Calculated properties

r2SCAN meta-GGA predicts that orthorhombic Pd$_{5}$Fe$_{3}$ [Cmmm] has a volume magnetization μ$_{0M}$ of 1.20 T and a spin polarization at the Fermi level of -56 %.